CoLa2MnO6 (R-3) was studied in WC, where its magnetic moment per formula unit equals 6.00 μB.
Ba2SnRuO6 (Fm-3m) was studied in hybrid DFT (HSE06) (remark: other calculations of this phase find no net moment), where its net magnetic moment per formula unit equals 2.00 μB.
Within DFT-PBEsol, FeCoPt2 (Fm-3m) (remark: not the ground state) is found to have a total spin moment of 5.61 μB per formula unit.
Within DFT (r2SCAN), Ni5Fe6SiO16 (P2/m, monoclinic) is found to have a net moment of 0.00 μB per formula unit.
Within r2SCAN+D4, Ga2PSCl (P3m1, trigonal) is found to have a net magnetic moment of 0.00 μB per formula unit.
Ba24AgIn16P31 (P1, triclinic) was studied in DFT (r2SCAN), where its total magnetic moment equals 0.00 μB/formula unit.
BaCu2TiSe4 (P2/c, monoclinic) was studied in HSEsol, where its magnetic moment per formula unit equals 0.00 μB.
Ta5Sn2Ge (I4/mcm, tetragonal) was studied in DFT (r2SCAN), where its net magnetic moment equals 0.00 μB/formula unit.